Calculated properties

NbSi (space group Pnma)
functional: r2SCAN
elastic constant (C11): 284 GPa
elastic constant (C12): 153 GPa
elastic constant (C13): 127 GPa
elastic constant (C22): 278 GPa
elastic constant (C23): 141 GPa
elastic constant (C33): 384 GPa

BaCo2P2 (space group I4/mmm)
functional: r2SCAN
states at the Fermi level: 0.48 per eV per atom

CuHPO$_4$ (space group R$\bar{3}$)
functional: r2SCAN
bulk modulus: 44 GPa

SnGe (space group F-43m), +4.5% biaxial strain in the (001) plane
functional: PBEsol
resistivity times mean free path, ρλ (along c): 125.0 10⁻¹⁶ Ω m²
energy relative to the unstrained cell: 26.40 meV/atom
mean in-plane stress, positive in tension: 3.092 GPa

Ba$_2$LaAg$_6$ (space group P6/mmm)
functional: r2SCAN
plasma frequency: 3.74 eV
rms Fermi velocity: 4.81 ×10⁵ m/s
resistivity times mean free path: 18.7 ×10⁻¹⁶ Ω m²
lowest plasma frequency: 2.71 eV
highest plasma frequency: 4.16 eV
resistivity times mean free path along best axis: 16.1 ×10⁻¹⁶ Ω m²

Co$_2$SeS (space group P2)
functional: HSE06
computed least direct gap: 1.18 eV

Y$_4$SnTe$_4$ (space group C2/m)
functional: r²SCAN+rVV10
shear modulus: 28.4 GPa
Young's modulus: 69.4 GPa
Poisson ratio: 0.22
density: 5.59 g/cm³
hydrostatic bulk modulus: 41.5 GPa
universal anisotropy index: 0.72

In$_3$(PO$_4$)$_2$ (space group I$\bar{4}$3d), (100) surface plane, top layer 0.5 In (out of 3 In), then half a plane of O, P, 2 O, 2.5 In (out of 3 In) and 2 O, from the bulk band edges
functional: r2SCAN
surface ionization energy: 6.67 eV

La$_2$Pd$_5$Zn$_4$ (space group Fmmm)
functional: r2SCAN
resistivity times mean free path along worst axis: 31.0 ×10⁻¹⁶ Ω m²

MgTcC$_2$ (space group R$\bar{3}$m)
functional: revTPSS
formation energy: 0.43 eV/atom

amorphous Al69Si31 oxide
functional: r²SCAN+rVV10
remark: a learned potential made the glass
mean Born charge (Al): 2.78 e
mean Born charge (O): -1.75 e
mean Born charge (Si): 3.15 e

Na$_2$ScInBr$_6$ (space group R3)
functional: r²SCAN with spin–orbit coupling
valence spin splitting: 4 meV
valence spin splitting coefficient α: 0.08 eV Å
conduction spin splitting: 12 meV
conduction spin splitting coefficient α: 0.09 eV Å